Calculated properties

Formula; Symmetry; Case; Theory; Remark; Result
amorphous Y0.6Be0.4O1.3 on GaN; -; -; DFT (r2SCAN); a learned potential made the glass; "density of the dielectric 4.478 g/cm3; insulator's high-frequency relative permittivity ε_∞ 3.531"
LiCa6Ni3O12; C2; -; DFT (r2SCAN); -; cell volume per atom 11.1 Å^3/atom
ZnGa2Se4; P-42m; Se on Ga's site, in the growth that favours it most; r2SCAN with HSE06 band edges; -; "charge-state +1 formation energy (E_F at the VB maximum) 0.90 eV; charge-state 0 formation energy (E_F at the VB maximum) 1.73 eV; charge-state -1 formation energy (E_F at the VB maximum) 3.00 eV; charge-state -2 formation energy (E_F at the VB maximum) 5.27 eV; charge-state -3 formation energy (E_F at the VB maximum) 7.46 eV"
La3Rh9GeB2; P-3m1; -; DFT (r2SCAN); -; "ε_2^inter(3 eV) 14; ε_2^inter(5 eV) 11"
post-perovskite CaPtO3; -; at 600 kelvin; DFT (r2SCAN); -; "phonon frequency below which 50% of the heat is carried 108 cm^-1; phonon frequency below which 90% of the heat is carried 292 cm^-1"
LaPtGe2Al; I4mm; using the LaPtGe2Si cell parameters; SevenNet-l3i5 (machine-learned potential); -; lowest zone-center optical phonon frequency (negative if imaginary) 60.11 cm^-1
BaMgIn2Al; I-4m2; -; DFT (r2SCAN); -; "elastic constant C11 76.4 GPa; elastic constant C12 24.1 GPa; elastic constant C13 27.2 GPa; elastic constant C33 76.5 GPa; elastic constant C44 36.8 GPa; elastic constant C66 29.5 GPa"
Ba3SnS4; Pmm2; -; r2SCAN and r2SCAN+rVV10; -; "largest electro-optic tensor element r_ij 30.6 pm/V; largest product of the cubed refractive index and the Pockels coefficient 480 pm/V; largest n³r divided by the dielectric constant along the field 23.2 pm/V"